Simulation summary

N2O11Zr7 [P1] | r²SCAN | bulk modulus B 205 GPa
amorphous C80H15B5 at 1.950 g/cm³ | r2SCAN+rVV10 (remark: a learned potential made the glass) | minimum thermal conductivity κ_min at 300 K from the Cahill model 1.8 W m⁻¹ K⁻¹ | Cahill–Pohl κ_min in the high-temperature limit 3.0 W m⁻¹ K⁻¹ | longitudinal sound velocity 10.8 km s⁻¹ | shear-wave velocity V_S 6.23 km s⁻¹